DFT results

Q: What does r2SCAN+rVV10 give for amorphous (SiO2)0.55(MgO)0.35(ZrO2)0.1 (remark: a learned potential made the glass)?
A: The gravimetric density is 2.957 g/cm^3, the Young modulus is 90.463 GPa, the average coordination number of the cations is 4.522, the mean bond distance is 1.849 Å and the energy of formation is -3.039 eV/atom.

Task: estimate the r2SCAN result for BaSrBiSbO6 (space group R3).
Answer: volumetric mass density 7.08 g/cm^3, signed distance to the hull of all other phases (positive above) 21 meV/atom and cohesive energy E_c 4.79 eV/atom